Compound; Symmetry; Method; Result
LiBaNpO5; C2/c; r2SCAN meta-GGA; "cell volume (32 atoms) 514.6 Å³; volume per atom 16.08 Å³"
cubic LiPbIrH₆; No. 216; HSE06 hybrid DFT; cell volume (36 atoms) 388.3 Å³
monoclinic Cs₃Ti₁₂Al₂Sb₆; No. 12; r²SCAN+rVV10; "cell volume 1121 Å³; number of formula units Z 2"
orthorhombic InAlAsSb; No. 25; r2SCAN meta-GGA; "cell volume 229.0 Å³; number of atoms in the cell 8"